Calculations on tetragonal Mg4Rh3Pt (I4/mmm) with r2SCAN yield an unscreened plasma frequency of 6.24 eV, a √⟨v_F²⟩ of 7.53 ×10⁵ m/s, a ρλ of 9.88 ×10⁻¹⁶ Ω m², an ωp,min of 6.11 eV, a largest principal value of ωp of 6.31 eV and a best-axis ρλ of 9.58 ×10⁻¹⁶ Ω m².

With r²SCAN+U, we obtain for monoclinic CeSBr3 (C2/m) an unscreened plasma frequency of 0.41 eV, a √⟨v_F²⟩ of 0.46 ×10⁵ m/s, a ρλ of 144 ×10⁻¹⁶ Ω m², an ωp,min of 0.31 eV, a largest principal value of ωp of 0.51 eV and a best-axis ρλ of 97.7 ×10⁻¹⁶ Ω m².